With r²SCAN, we obtain for (SnO$_2$)$_{0.587}$(GeO$_2$)$_{0.326}$(Ga$_2$O$_3$)$_{0.087}$ glass (remark: a learned potential made the glass) a zero-frequency dielectric constant of 12.979.

With r²SCAN, we obtain for amorphous Zr65Ta29La6 oxide (remark: a learned potential made the glass) a zero-frequency dielectric constant of 22.136.